Simulation summary

r2SCAN meta-GGA run on Hg2InLi2 [P4/mbm] finished: In NQCC (absolute value) = 92.3 MHz, maximum indium nuclear quadrupole resonance (NQR) frequency = 15.4 MHz
r2SCAN meta-GGA run on cesium hexafluoroniobate(V) [R-3] (remark: without LO-TO splitting) finished: maximum zone-center phonon frequency (no LO-TO splitting) = 667 cm⁻¹